Crystal  Method  Cell volume V (16 atoms) [Å³]
TlSe-type InTlTe₂  PET-OMat-S (machine-learned potential)  558.6